DFT results

film of Cr(110) on NbC(110)
functional: r2SCAN+rVV10
ideal work of separation: 4.41 J m-2
work of adhesion (capped at twice the metal surface energy): 4.41 J m-2
equilibrium contact angle: 66 deg
interfacial distance: 1.74 Å

tetragonal DySe2 (dysprosium diselenide) (space group P4/nmm), p-type conduction
functional: r2SCAN with spin–orbit coupling
remark: The undoped crystal's own electrons and holes change the coefficient by 10 μV/K or more up to 10²⁰ per cm³ at 300 K, up to 10²¹ at 600 K and up to 10²¹ at 900 K, and the second set's often at heavier doping and lower temperature too. Those values hang on the overlap, and on giving electrons and holes the same relaxation time. r2SCAN can close a real gap
S at carrier concentration 1e+18 cm⁻³ and T = 600 K: 1 uV/K
S at carrier concentration 1e+19 cm⁻³ and T = 600 K: 1 uV/K
S at carrier concentration 1e+20 cm⁻³ and T = 600 K: 1 uV/K
S at carrier concentration 1e+21 cm⁻³ and T = 600 K: 0 uV/K

cubic perovskite cesium magnesium fluoride
functional: r2SCAN meta-GGA
incompressibility: 73 GPa

rhombohedral Tb2PS (space group R-3m)
functional: r2SCAN meta-GGA
cell volume per atom: 22.2 Å³ per atom